DFT results

tetragonal Sc2O2Te (space group No. 139) was studied in HSE06+SOC, where its undoped electrical conductivity over relaxation time at 300 K equals 0.00030 ×10¹⁸ per Ω m s, its undoped electrical conductivity over relaxation time at 600 K equals 0.13 ×10¹⁸ per Ω m s and its undoped electrical conductivity over relaxation time at 900 K equals 1.1 ×10¹⁸ per Ω m s. Within r²SCAN+U, monoclinic Mn5O8 (space group No. 12) (T = 600 K) is found to have a median mean free path of heat carriers of 21 nm, a median group velocity v_g of the heat carriers of 4.1 km s⁻¹ and a median τ_ph (heat carriers) of 4.8 ps. Within HSEsol, monoclinic Sr5O4(O2) (space group No. 12) is found to have a calculated electronic band gap of 4.6 eV. monoclinic La6Pt3Te (space group No. 11) was studied in r²SCAN, where its (ρλ)_max (worst transport axis) equals 63.0 ×10⁻¹⁶ Ω m². Within PBEsol, tetragonal CuIn2BiSe2 (space group No. 119) (remark: without LO-TO splitting) is found to have a highest phonon wavenumber at q = 0 (without LO–TO splitting) of 192 1/cm. C14H14N4O3S (space group P21) was studied in r²SCAN+rVV10, where its electron mass parallel to the b-axis equals 1.5 m₀ and its electron effective mass along the a axis equals 2.8 m₀. Within r²SCAN+U, monoclinic Na4CaFe4(PO4)6 (space group No. 5) is found to have an average atomic basin volume of sodium from Bader analysis of 8.4 Å3, an average atomic basin volume of calcium from Bader analysis of 11.6 Å3, an average atomic basin volume of iron from Bader analysis of 7.8 Å3, an average atomic basin volume of phosphorus from Bader analysis of 2.8 Å3 and an average atomic basin volume of oxygen from Bader analysis of 14.6 Å3. CaLa2Te4 (space group P2/m) was studied in r²SCAN+rVV10, where its root mean square displacement (RMSD) of Te along the crystallographic a axis at 298 K equals 0.110 Å, its rms vibrational amplitude of Te in the b direction at 298 K equals 0.109 Å and its rms displacement of Te along c at 298 K equals 0.110 Å.